Computed values

| crystal | symmetry | theory | result |
|---|---|---|---|
| tetragonal Mg2Cu2SnSb | P-4m2, No. 115 | PET-OMAD-S (machine-learned potential) | volume of the conventional unit cell 116.2 Å³; number of formula units Z 1 |
| monoclinic ZnFe2(SeO3)4 | Pc, No. 7 | r2SCAN+U | unit cell volume (Z = 2) 533.9 Å³; volume per atom 14.05 Å³ |
| tetragonal Nb2W | I4/mmm, No. 139 | MACE-MPA-0 (machine-learned potential) | volume of the unit cell 104.3 Å³; number of atoms in the cell 6; volume per atom 17.39 Å³ |
| Sc2CdSe4 | Fd-3m | PBEsol | unit cell volume 1393 Å³; number of atoms in the cell 56; volume per atom 24.88 Å³ |
| β-cristobalite-type germania | I-42d, No. 122 | LDA | volume of the conventional unit cell (12 atoms) 185.5 Å³ |
| L12 PdCu3 | Pm-3m | mBEEF | unit cell volume 49.58 Å³; number of formula units Z 1 |
| tetragonal TiTaCd2 | P4/mmm, No. 123 | r2SCAN | conventional cell volume 74.45 Å³; number of formula units Z 1; volume per atom 18.61 Å³ |
| CaGaF5 | P212121 | r2SCAN | volume of the conventional unit cell 354.5 Å³; number of formula units Z 4 |
| hexagonal chromium disilicide | - | LDA | volume of the unit cell 103.1 Å³; number of formula units Z 3; volume per atom 11.45 Å³ |
| rhombohedral Cd3BeS3Te | R3m, No. 160 | PET-OMAD-S (machine-learned potential) | volume of the conventional unit cell (hexagonal axes) 568.2 Å³; number of formula units Z 3; volume per atom 23.67 Å³ |
| hexagonal Cr4ZnC2As | P-6m2, No. 187 | r2SCAN | cell volume (8 atoms) 96.32 Å³ |
| tetragonal Sn2NbTiO6 | I4mm, No. 107 | PBEsol | unit-cell volume (Z = 2) 258.4 Å³ |